Calculated properties

compound & space group & method & result \\
\hline
cubic CdIn$_4$MgO$_8$ & F$\bar{4}$3m, no. 216 & WC & unit cell volume 745.6 Å³; number of formula units Z 4 \\
Pb2HgSSe2 & Imm2 & r2SCAN meta-GGA & unit cell volume 318.8 Å³; number of formula units Z 2 \\
hexagonal MgSb$_5$Zr$_3$ & P6$_3$/mcm, no. 193 & r2SCAN meta-GGA & unit cell volume 419.4 Å³; number of atoms in the cell 18 \\
PdPtGeSi & Pm & PET-OMat-S (machine-learned potential) & unit cell volume 127.8 Å³; number of atoms in the cell 8 \\
hexagonal ScZn$_2$ & P6/mmm, no. 191 & r2SCAN meta-GGA & unit cell volume (Z = 1) 51.28 Å³ \\
cubic CaInRh$_2$ & Fm$\bar{3}$m, no. 225 & r2SCAN meta-GGA & unit cell volume (Z = 4) 282.1 Å³ \\
Ti2RuMoN4 & P-6m2 & DFT (PBEsol) & unit cell volume 77.14 Å³; number of atoms in the cell 8 \\
rhombohedral Bi$_3$Ge$_3$LaS$_3$Se$_9$ & R3c, no. 161 & r2SCAN meta-GGA & unit cell volume (hexagonal axes) 3042 Å³; number of formula units Z 6; volume per atom 26.68 Å³ \\